## NaUBr4 in C2/m
hybrid DFT (HSE06) results
computed single-layer band gap: 2.23 eV

## GaO₃Y in R3c, no. 161
DFT (LDA) results
reciprocal of the direction-averaged inverse hole effective mass: 2.090 m0

## Bi₂In₂Pd₃ in R-3m, no. 166
r²SCAN+rVV10 results
DOS at the Fermi level: 0.39 per eV per atom

## ordered TiPtCuIn₀.₅Al₀.₅ in P-4m2, no. 115
DFT (r2SCAN) results
remark: without LO-TO splitting
highest-frequency Γ mode without LO–TO splitting: 311 cm⁻¹